With r²SCAN, we obtain for hexagonal HgCdSSe (P6<sub>3</sub>mc) a volume of the unit cell of 219.3 Å³ and a number of formula units Z of 2.
With MACE-MPA-0 (machine-learned potential), we obtain for TaNb2SbO10 (Pm) a cell volume of 202.3 Å³ and a number of atoms in the cell of 14.
Calculations on AlBiTi2 (Pmma) with GGA-PBE yield a volume of the conventional unit cell of 153.2 Å³ and a number of atoms in the cell of 8.
With SevenNet-l3i5 (machine-learned potential), we obtain for Sc3GaN4 (Cmmm) a cell volume V (16 atoms) of 179.5 Å³.
Calculations on NaAgBeSiS4 (Pc) with r²SCAN yield a unit cell volume (16 atoms) of 318.2 Å³ and a volume per atom of 19.89 Å³.
With PET-OMat-S (machine-learned potential), we obtain for tetragonal KAu<sub>2</sub>P (I-42d) a volume of the conventional unit cell of 515.3 Å³ and a number of formula units Z of 4.
Calculations on hexagonal ReSTe (P-6m2) with PBE+D3(BJ) yield a conventional cell volume of 119.6 Å³ and a number of formula units Z of 2.
Calculations on rhombohedral ZrSi<sub>3</sub>C<sub>4</sub> (R3m) with GFN1-xTB (tight binding) yield a cell volume (hexagonal axes, Z = 3) of 302.7 Å³.
Calculations on orthorhombic Rb<sub>5</sub>Gd<sub>2</sub>Sc<sub>3</sub>O<sub>10</sub> (Cmcm) with r2SCAN+rVV10 yield a unit cell volume (Z = 4) of 1248 Å³.
Calculations on tetragonal TaAsO<sub>5</sub> (P4/nmm) with GGA-PBEsol yield a cell volume V of 178.8 Å³, a number of atoms in the cell of 14 and a volume per atom of 12.77 Å³.
With r²SCAN, we obtain for orthorhombic dysprosium(III) sulfide (Pnma) a cell volume V of 429.8 Å³ and a number of atoms in the cell of 20.
Calculations on tetragonal Pd<sub>3</sub>Au (I4/mmm) with r²SCAN yield a conventional cell volume of 124.6 Å³ and a number of formula units Z of 2.